Calculated properties

| Compound | Symmetry | System | Method | DFT-HSE06 adsorption energy of atomic sulfur [eV] |
|---|---|---|---|---|
| ZrIn2Se3 | P2_1/m, no. 11 | (100) slab | the study of adsorption in HSE06 (starting from r²SCAN+rVV10's structures) | 0.26 |